crystal & symmetry & case & theory & remark & result & experimental value \\
\hline
Sc$_{4}$Ta$_{2}$BC$_{3}$ & P1 & - & DFT-PBEsol & - & formation energy -0.55 eV/atom & - \\
NiPtO$_{4}$ & Cmmm & at a temperature of 300 K & r2SCAN+U & - & lattice thermal conductivity 49 W/(m K); isotopically pure lattice thermal conductivity 50 W/(m K); lattice thermal conductivity in 100 nm grains 25 W/(m K); lattice thermal diffusivity 17 mm²/s; isochoric heat capacity 2.89 MJ/(m³ K); heat capacity weighted anharmonic linewidth percent of frequency 0.58 & - \\
La2Rh3PtP4 & P-4m2 & - & DFT-r2SCAN & - & field gradient Vzz (La) -1.70 ×10²¹ V/m²; field gradient's asymmetry (La) 0.16; quadrupole coupling size (La) 8.48 MHz; highest NQR line (La) 1.81 MHz & - \\
CaCu$_{4}$Al$_{8}$ & I4/mmm & - & DFT-r2SCAN & - & quadrupole coupling size (Cu) 10.5 MHz; highest NQR line (Cu) 5.58 MHz & - \\
α-mercurous molybdate & - & holes & r2SCAN + spin-orbit coupling & - & highest power factor over relaxation time (300 K) 12 ×10¹⁰ W/(m K² s); highest power factor over relaxation time (600 K) 29 ×10¹⁰ W/(m K² s); highest power factor over relaxation time (900 K) 39 ×10¹⁰ W/(m K² s) & - \\
ScZrIn & P63/mmc & - & DFT-r2SCAN & - & elastic constant (C11) 152 GPa; elastic constant (C12) 74.7 GPa; elastic constant (C13) 39.0 GPa; elastic constant (C33) 153 GPa; elastic constant (C44) 48.4 GPa & - \\
Ti$_{6}$HfAl & P$\bar{6}$m2 & +1% biaxial strain parallel to (0001) & r2SCAN+SOC & - & volume 17.9 Å³/atom & - \\
Y3Ag4InTe8 & C2/m & - & MACE-MPA-0 (machine-learned potential) & doubtful; without LO-TO splitting & highest zone-center phonon 200 cm-1 & - \\
Y$_{8}$C$_{3}$NS$_{4}$ & R$\bar{3}$m & neutral V$_{\mathrm{C}}$, 32-site supercell, all Δμ = 0 relative to the elemental phases & DFT-PBEsol & - & formation energy 1.41 eV & - \\
ordered AgI$_{0.75}$Br$_{0.25}$ & I$\bar{4}$2m & - & DFT-PBEsol & - & hole mass (harmonic mean over directions) 0.384 m_e; shear modulus (Hill average) 5.86 GPa; Young's modulus (Hill average) 16.64 GPa; elastic constant C11 38.71 GPa; elastic constant C12 32.60 GPa & - \\
Pt3Al & P4/mbm & - & DFT-r2SCAN & - & density 17.23 g/cm³; energy above competing phases -36 meV/atom; cohesive energy 5.89 eV/atom; states at Fermi level 0.51 per eV per atom & Pt3Al (phase not stated): density 17.453 g/cm³ (X-ray) \\
MgZrN$_{2}$ & R$\bar{3}$m & - & DFT-r2SCAN & - & volume 11.5 Å³/atom & - \\
AgAuSe4 & P2/c & at 600 K & DFT-r2SCAN & - & median speed (heat carriers along the best direction) 1.3 km/s; median lifetime (heat carriers along the best direction) 9.9 ps & - \\
ordered Ga$_{0.5}$Al$_{1.5}$O$_{3}$ & Cm & - & Slack's formula on r2SCAN's elastic constants & - & lattice thermal conductivity at 300 K by Slack's formula 19.0 W/(m K) & - \\
Y$_{3}$FeC$_{3}$ & Cmcm & - & DFT-r2SCAN & - & plasma frequency 2.02 eV; rms Fermi velocity 2.82 ×10⁵ m/s; resistivity times mean free path 35.6 ×10⁻¹⁶ Ω m²; lowest plasma frequency 1.77 eV; highest plasma frequency 2.42 eV; resistivity times mean free path along best axis 25.8 ×10⁻¹⁶ Ω m² & - \\
Sr$_{2}$PtZrO$_{6}$ & Fm$\bar{3}$m & - & DFT-r2SCAN & - & calculated least direct gap 2.25 eV; calculated band gap with spin-orbit coupling 2.12 eV & - \\
Sc$_{4}$CoNi & C2/c & - & DFT-r2SCAN & - & mean Bader charge (Sc) 1.24 e; mean Bader charge (Co) -2.31 e; mean Bader charge (Ni) -2.65 e & - \\
wadeite-type Rb$_{2}$TiSi$_{3}$O$_{9}$ & - & holes & r2SCAN + spin-orbit coupling & - & Seebeck coefficient at 300 K (doping 1e+18 per cm³) 751 μV/K; Seebeck coefficient at 300 K (doping 1e+19 per cm³) 553 μV/K; Seebeck coefficient at 300 K (doping 1e+20 per cm³) 355 μV/K; Seebeck coefficient at 300 K (doping 1e+21 per cm³) 167 μV/K & - \\
amorphous Zn40Sn31Al19Ga10 oxide & - & - & r2SCAN+rVV10 & a learned potential made the glass; this method failed its lab check; its conductivities tend to be low & Allen-Feldman thermal conductivity (600 K) 0.933 W/(m K) & - \\
amorphous Zn–Ge–W–O (26.5 at.% Zn, 10.2 at.% Ge, 4.1 at.% W and 59.2 at.% O) & - & - & r2SCAN+rVV10 & a learned potential made the glass; this method failed its lab check; its conductivities tend to be low & Allen-Feldman thermal conductivity (600 K) 0.719 W/(m K) & - \\
NiCo$_{6}$Ge & P$\bar{6}$m2 & -1.5% biaxial strain parallel to (0001) & DFT (LDA) & - & density of states within about 0.2 eV of the Fermi level 1.346 states/eV per atom; spin polarisation near the Fermi level -60.49 %; largest spin moment on one atom 1.333 μB & - \\
Ca$_{6}$Si$_{2}$SO & C2/m & - & BEEF-vdW & - & electron effective mass 0.29 m_e & - \\
BaSrMo$_{2}$O$_{8}$ & I$\bar{4}$m2 & - & r2SCAN-L & doubtful & hole mass (harmonic mean over directions) 2.703 m_e & - \\
Ga$_{2}$Al$_{3}$P$_{3}$As$_{2}$ & R3m & -1% biaxial strain parallel to (0001) & BLYP & - & calculated smallest direct gap 1.425 eV & - \\